Computed values

trigonal LaMgCuP₂ [P3m1], at 300 K by r2SCAN → median phonon MFP for thermal transport 11 nm, median v_g of heat-carrying phonons 2.4 km s⁻¹, median phonon lifetime (heat-carrying modes) 4.9 ps
tetragonal ZnRuTeO₆ [P4₂nm], at 600 K by r2SCAN → median phonon MFP for thermal transport 28 nm, median v_g of heat-carrying phonons 3.7 km s⁻¹, median phonon lifetime (heat-carrying modes) 6.3 ps
cubic In₃AlAs₄ [P-43m], at 600 K by r²SCAN+rVV10 → median phonon MFP for thermal transport 120 nm, median v_g of heat-carrying phonons 2.2 km s⁻¹, median phonon lifetime (heat-carrying modes) 52 ps
tetragonal Ba₄BiAsO [I4mm], at 300 K by r²SCAN+rVV10 → median phonon MFP for thermal transport 13 nm, median v_g of heat-carrying phonons 1.8 km s⁻¹, median phonon lifetime (heat-carrying modes) 6.4 ps
fluorite-type platinum dialuminide [Fm-3m], at 300 K by r2SCAN → median phonon MFP for thermal transport 57 nm, median v_g of heat-carrying phonons 2.0 km s⁻¹, median phonon lifetime (heat-carrying modes) 27 ps
NaTlS2 [R-3m], at 300 K by r2SCAN → median phonon MFP for thermal transport 4.4 nm, median v_g of heat-carrying phonons 1.9 km s⁻¹, median phonon lifetime (heat-carrying modes) 2.7 ps
Mg2CoV2O8 [Cmce], at 600 K by r²SCAN+U → median phonon MFP for thermal transport 17 nm, median v_g of heat-carrying phonons 3.8 km s⁻¹, median phonon lifetime (heat-carrying modes) 5.0 ps
CuGa5Te8 [P-42m], at 600 K by r²SCAN+rVV10 → median phonon MFP for thermal transport 36 nm, median v_g of heat-carrying phonons 1.7 km s⁻¹, median phonon lifetime (heat-carrying modes) 20 ps
β-Al2TiO5 [Cmcm], at 600 K by r2SCAN → median phonon MFP for thermal transport 30 nm, median v_g of heat-carrying phonons 4.5 km s⁻¹, median phonon lifetime (heat-carrying modes) 6.2 ps
tetragonal BaLa₂Se₄ [I-42d], at 300 K by r²SCAN+rVV10 → median phonon MFP for thermal transport 13 nm, median v_g of heat-carrying phonons 2.0 km s⁻¹, median phonon lifetime (heat-carrying modes) 6.0 ps
monoclinic SrNiSi₂O₆ [C2/c], at 300 K by r²SCAN+U → median phonon MFP for thermal transport 28 nm, median v_g of heat-carrying phonons 3.5 km s⁻¹, median phonon lifetime (heat-carrying modes) 6.7 ps
monoclinic Ag₂ZnF₈ [P2₁/c], at 300 K by r2SCAN → median phonon MFP for thermal transport 12 nm, median v_g of heat-carrying phonons 1.8 km s⁻¹, median phonon lifetime (heat-carrying modes) 6.5 ps
orthorhombic strontium lutetium oxide [Cmcm], at 300 K by r2SCAN → median phonon MFP for thermal transport 28 nm, median v_g of heat-carrying phonons 2.5 km s⁻¹, median phonon lifetime (heat-carrying modes) 11 ps
tetragonal Ti₂Pt₂GaSb [I-42d], at 600 K by r2SCAN → median phonon MFP for thermal transport 76 nm, median v_g of heat-carrying phonons 2.4 km s⁻¹, median phonon lifetime (heat-carrying modes) 22 ps
hexagonal lanthanum oxyselenide [P6₃/mmc], at 600 K by r2SCAN → median phonon MFP for thermal transport 18 nm, median v_g of heat-carrying phonons 2.5 km s⁻¹, median phonon lifetime (heat-carrying modes) 6.8 ps
rhombohedral LuSF [R-3m], at 300 K by r2SCAN → median phonon MFP for thermal transport 37 nm, median v_g of heat-carrying phonons 2.2 km s⁻¹, median phonon lifetime (heat-carrying modes) 13 ps